{"compound": "zinc-blende MnSe", "space_group": "F-43m, no. 216", "method": "HSE03", "remark": "other calculations of this phase find no net moment", "net magnetic moment per f.u. [Bohr magnetons]": 5.00}
{"compound": "FeIr6Cu", "space_group": "P4/mmm", "method": "r2SCAN", "remark": "another spin order may be lower", "total magnetic moment [μB per formula unit]": 4.72}
{"compound": "K₂CuHgSiAs₃", "space_group": "Pm, no. 6", "method": "r2SCAN+rVV10", "total magnetic moment [μB/formula unit]": 0.00}
{"compound": "Mn₂Pd₃Ag₅Au", "space_group": "Cm, no. 8", "method": "r2SCAN", "remark": "another spin order may be lower", "total magnetic moment [μB/formula unit]": 9.18}
{"compound": "Ag2Zn3ThTe2O12", "space_group": "I41/acd", "method": "r2SCAN", "total spin moment [μB per formula unit]": 0.00}
{"compound": "Sc2V5O8", "space_group": "P2", "method": "r2SCAN+U", "remark": "the magnetic order is undecided", "net magnetic moment [μB per formula unit]": 0.00}
{"compound": "YZn₃Co₂", "space_group": "Cmmm, no. 65", "method": "PBEsol+SOC", "remark": "another spin order may be lower", "net moment [μB/formula unit]": 1.85}
{"compound": "Mg8Mo5Pd7", "space_group": "P4/mmm", "method": "PBEsol", "magnetic moment [μB/formula unit]": 0.00}
{"compound": "Mg2Co3Si", "space_group": "P63/mmc", "method": "r2SCAN", "magnetic moment [μB/formula unit]": 0.00}
{"compound": "CaHgGe", "space_group": "Pnma, no. 62", "method": "r2SCAN+rVV10", "net magnetic moment [μB/formula unit]": 0.00}
{"compound": "orthorhombic LaS₂", "method": "r2SCAN", "magnetic moment [μB per formula unit]": 0.00}
{"compound": "Er₃Ni₂Bi₃", "space_group": "Imm2, no. 44", "method": "r2SCAN", "remark": "4f moments left out", "net moment per formula unit [μB]": 0.00}
{"compound": "Na₂VO₃", "space_group": "Pnma, no. 62", "method": "r2SCAN", "total spin moment [μB per formula unit]": 1.00}
{"compound": "Fe2TlSe2", "space_group": "I4/mmm", "method": "TM", "net magnetic moment per f.u. [Bohr magnetons]": 5.55}
{"compound": "BaTi₂SnO₆", "space_group": "I4mm, no. 107", "method": "r2SCAN", "magnetic moment per formula unit [μB]": 0.00}
{"compound": "Ag2ZnSiTe4", "space_group": "I-42m", "method": "HSE06+D3", "net magnetic moment per f.u. [Bohr magnetons]": 0.00}
{"compound": "WS2", "space_group": "Pm", "method": "PBE", "magnetic moment [μB/formula unit]": 0.00}
{"compound": "Li₃Ta₃W₂Fe₅Ge₅", "space_group": "C2, no. 5", "method": "r2SCAN+rVV10", "magnetic moment [μB/formula unit]": 0.00}
{"compound": "TiVCl₂F₄", "space_group": "P1, no. 1", "method": "r2SCAN+U", "total spin moment [μB/formula unit]": 3.00}
{"compound": "ScNbC₂", "space_group": "I4₁/amd, no. 141", "method": "r2SCAN", "magnetic moment [μB per formula unit]": 0.00}
{"compound": "KLaTcO4", "space_group": "C2/m", "method": "r2SCAN", "magnetic moment [μB/formula unit]": 0.00}
{"compound": "EuAgTeF", "space_group": "P4/nmm", "method": "r2SCAN", "remark": "another spin order may be lower", "magnetic moment [μB/formula unit]": 7.0}
{"compound": "rock-salt BaS", "space_group": "Fm-3m", "method": "HSE06", "total magnetic moment [μB per formula unit]": 0.00}
{"compound": "NiMn₂TiO₆", "space_group": "R3, no. 146", "method": "r2SCAN-L", "magnetic moment [μB per formula unit]": 6.0}
{"compound": "BaRuB", "space_group": "P4/nmm, no. 129", "method": "vdW-DF3-opt2", "magnetic moment [μB per formula unit]": 0.49}
{"compound": "Na₃CrF₆", "space_group": "P-31c, no. 163", "method": "r2SCAN+rVV10", "net magnetic moment [μB/formula unit]": 3.0}
{"compound": "Co₃Cu₃Sb₂", "space_group": "Amm2, no. 38", "method": "PBEsol", "remark": "doubtful; another spin order may be lower", "net magnetic moment [μB per formula unit]": 2.33}
{"compound": "BiNbHTe", "space_group": "R3m, no. 160", "method": "r2SCAN", "total magnetic moment per formula unit [μB]": 0.49}
{"compound": "MgMnO₂", "space_group": "I-42d, no. 122", "method": "r2SCAN+U", "magnetic moment [μB per formula unit]": 0.00}
{"compound": "Sc₆As₅Te", "space_group": "P6₃/mmc, no. 194", "method": "r2SCAN", "net magnetic moment [μB per formula unit]": 0.00}
{"compound": "MnPt₄Ni₃", "space_group": "P4mm, no. 99", "method": "PBE", "remark": "another spin order may be lower", "net magnetic moment per f.u. [Bohr magnetons]": 6.62}
{"compound": "RhZr₂N₂Se₂", "space_group": "R-3m, no. 166", "method": "r2SCAN", "net magnetic moment [μB per formula unit]": 0.96}